Simulation summary

Q: What does DFT-PBEsol give for Ga2Ru8TaZr5 in #10 (biaxially strained by +1.6% in the (100) plane)?
A: The average volume per atom is 16.1 Å³/atom.

Q: What does r2SCAN+U+rVV10 give for Co2CaCsCl8 in #2?
A: The average volume per atom is 27.2 Å³/atom.

Task: estimate the DFT (r2SCAN) result for AlNi5Mn2 in #69.
Answer: average volume per atom 11.5 Å³/atom

Q: What does DFT (r2SCAN) give for ZnSeS in #198?
A: The average volume per atom is 19.2 Å³/atom.

Q: What does DFT (r2SCAN) give for Pd6ZrTe in #123?
A: The average volume per atom is 16.4 Å³/atom.

Q: What does DFT (r2SCAN) give for SrCdF4 in Cmcm?
A: The average volume per atom is 17.4 Å³/atom.

Task: estimate the DFT (r2SCAN) result for SnCu2Ba in #194.
Answer: average volume per atom 24.8 Å³/atom

Q: What does optB88-vdW give for Al2InNi3 in #123?
A: The average volume per atom is 13.2 Å³/atom.